r²SCAN gives strontium fluorotitanate (Fm-3m, #225) an energy above hull (E_hull) of 14 meV/atom, an atomization energy per atom of 5.38 eV atom⁻¹ and a density of 2.63 g/cm3.

Measurements on Mn3O4 (hausmannite, I41/amd) find a density of 4.8 g/cm³. r²SCAN+U gives trimanganese tetroxide (C2/m, #12) an energy above hull (E_hull) of 27 meV/atom and a density of 4.86 g/cm3.

r²SCAN+rVV10 gives C19H13NO (P-1, #2) an energy above hull (E_hull) of 178 meV/atom, an atomization energy per atom of 5.46 eV atom⁻¹ and a density of 1.45 g/cm3.

r²SCAN+rVV10 predicts that Cs2AmCl4 (I4/mmm, #139) has an energy above hull (E_hull) of 39 meV/atom, an atomization energy per atom of 3.76 eV atom⁻¹, a density of 4.07 g/cm3 and an energy of formation including the spin-orbit interaction of -2.378 eV atom⁻¹.

r²SCAN gives BaSrLaBiO6 (Pc, #7) an energy above hull (E_hull) of 24 meV/atom, an atomization energy per atom of 5.28 eV atom⁻¹, a density of 6.77 g/cm3 and an energy of formation including the spin-orbit interaction of -2.527 eV atom⁻¹.

r²SCAN gives KGdP2O7·2H2O (P21/c) an energy above hull (E_hull) of 21 meV/atom, an atomization energy per atom of 4.97 eV atom⁻¹ and a density of 3.24 g/cm3.

r²SCAN+rVV10 gives Hg2ZnTe3 (Cc) an energy above hull (E_hull) of 5 meV/atom, an atomization energy per atom of 2.06 eV atom⁻¹, a density of 7.28 g/cm3 and an energy of formation including the spin-orbit interaction of -0.290 eV atom⁻¹.

r²SCAN+rVV10 gives Cs2SrGeCl6 (Fm-3m, #225) an energy above hull (E_hull) of 46 meV/atom, an atomization energy per atom of 3.65 eV atom⁻¹ and a density of 3.29 g/cm3.

r²SCAN+rVV10 gives C5H9N9 (P21/m, #11) an energy above hull (E_hull) of 295 meV/atom, an atomization energy per atom of 4.40 eV atom⁻¹ and a density of 1.65 g/cm3.

r²SCAN+U gives Ni2O(SO4) (C2/m) an energy above hull (E_hull) of 68 meV/atom and a density of 3.93 g/cm3.

r²SCAN predicts that TlPd2Se3 (P-3m1, #164) has an energy above hull (E_hull) of 0.0 meV/atom, an atomization energy per atom of 3.43 eV atom⁻¹, a density of 7.66 g/cm3 and an energy of formation including the spin-orbit interaction of -0.435 eV atom⁻¹.

r²SCAN+rVV10 predicts that C14H15ClN2O2S (P-1, #2) has an energy above hull (E_hull) of 210 meV/atom, an atomization energy per atom of 4.83 eV atom⁻¹ and a density of 1.46 g/cm3.